Computed values

We ran DFT-r2SCAN on cubic CoLiNa$_2$H$_6$ (space group No. 225) and found that its volume of the unit cell is 343.5 Å³, its number of formula units Z is 4 and its volume per atom is 8.588 Å³.
When monoclinic Ni$_2$Pt$_2$GeSi$_3$ (space group No. 6) is calculated with MACE-MPA-0 (machine-learned potential), the unit cell volume (8 atoms) is 113.4 Å³ and the volume per atom is 14.17 Å³.
We ran DFT-r2SCAN on orthorhombic LaRbAs (space group No. 44) and found that its cell volume V is 405.6 Å³ and its number of atoms in the cell is 12.
We ran DFT-r2SCAN on trigonal caesium hexafluoroantimonate (space group No. 163) and found that its cell volume (16 atoms) is 395.7 Å³ and its volume per atom is 24.73 Å³.
When GdRu₂Ge₂ (space group I4/mmm) is calculated with PET-OMat-S (machine-learned potential), the unit cell volume is 182.4 Å³ and the number of formula units Z is 2.
We ran DFT-r2SCAN on orthorhombic BeLu$_2$O$_4$ (space group No. 62) and found that its unit cell volume is 345.2 Å³ and its number of atoms in the cell is 28.
When rhombohedral VMgLa$_2$O$_6$ (space group No. 148) is calculated with r²SCAN+U, the cell volume V (hexagonal axes) is 357.3 Å³, the number of atoms in the cell is 30 and the volume per atom is 11.91 Å³.
When tetragonal In$_3$Rb$_2$ (space group No. 139) is calculated with r²SCAN+rVV10, the volume of the unit cell (20 atoms) is 741.4 Å³ and the volume per atom is 37.07 Å³.
When Sn2Pt2SSe7 (space group Cm) is calculated with rVV10, the unit cell volume is 575.6 Å³ and the number of formula units Z is 2.
When cubic RhRu$_{15}$Si$_{16}$ (space group No. 225) is calculated with DFT-r2SCAN, the conventional cell volume (Z = 4) is 1588 Å³.
When orthorhombic Ni$_5$FeMn$_2$ (space group No. 47) is calculated with DFT-PBEsol, the cell volume is 86.31 Å³ and the number of formula units Z is 1.
When PbGe3SSe3 (space group Pm) is calculated with rev-vdW-DF2, the unit cell volume is 193.0 Å³ and the number of formula units Z is 1.